First-principles data

At the rev-vdW-DF2 level, Ge₂Te₃ (space group R-3m) shows an IP of the freestanding monolayer of 5.10 eV, a vacuum-level shift from one side of a freestanding layer to the other of 0.00 eV, a calculated ΔEg (free-standing 1L − bulk) of 0.00 eV and a net sheet magnetisation of a free-standing layer of 0 μB per nm².
According to rev-vdW-DF2, SmHI₂ (space group P6₃/mmc) (remark: 4f levels left out) has an IP of the freestanding monolayer of 6.36 eV, a calculated difference between the minimum direct gap and the fundamental band gap of the freestanding monolayer of 0.06 eV, a calculated ΔEg (free-standing 1L − bulk) of 0.54 eV and a vacuum-level shift from one side of a freestanding layer to the other of 0.00 eV.